Simulation summary

Compound	Method	n-type SBH [eV]
Rh(111) on Y2Si2O7(111) (thortveitite structure)	r2SCAN+rVV10 with HSE06 band edges	2.84